Q: What does WC give for Hf₂CuAs₃ (P4̄m2)?
A: The unit-cell volume is 106.2 Å³ and the number of formula units Z is 1.

Task: estimate the Stillinger-Weber (force field) result for Cd3Zn3S2Te4 (Pm).
Answer: volume of the conventional unit cell (Z = 1) 334.9 Å³

Q: What does r2SCAN give for Zn₃PbSe₂Te₂ (Amm2)?
A: The unit cell volume (Z = 2) is 450.9 Å³.

Q: What does MACE-MPA-0 (machine-learned potential) give for ordered In₀.₅Al₀.₂₅Ga₀.₂₅Se (C2)?
A: The unit cell volume (16 atoms) is 452.9 Å³.

Task: estimate the PET-MAD-S 1.6 (machine-learned potential) result for Hg2Be3SSe4 (R3m).
Answer: cell volume V (hexagonal axes, Z = 3) 632.9 Å³ and volume per atom 21.10 Å³

Q: What does r2SCAN give for Sn₉Au₈ReMg₆Sc₃ (Imm2)?
A: The cell volume (54 atoms) is 1210 Å³.

Q: What does r2SCAN+U+rVV10 give for brannerite-type V₂CuO₆ (C2/m)?
A: The unit cell volume (Z = 2) is 190.6 Å³ and the volume per atom is 10.59 Å³.

Q: What does PBE+D3(BJ) give for ordered Sn₀.₇₅Si₀.₂₅O₂ (Cmmm)?
A: The volume of the conventional unit cell is 271.9 Å³ and the number of atoms in the cell is 24.

Task: estimate the r2SCAN result for pyrochlore Sn₂Bi₂O₇.
Answer: cell volume 1204 Å³ and number of atoms in the cell 88

Q: What does PBE give for ZrTiHf₂N₄ (I4̄m2)?
A: The volume of the unit cell is 181.7 Å³, the number of formula units Z is 2 and the volume per atom is 11.35 Å³.

Task: estimate the PBE result for ZnTe (F4̄3m).
Answer: unit cell volume 236.4 Å³ and number of atoms in the cell 8

Task: estimate the PBEsol result for YC₃O₆H₃ (R3m).
Answer: cell volume V (hexagonal axes) 363.3 Å³ and number of atoms in the cell 39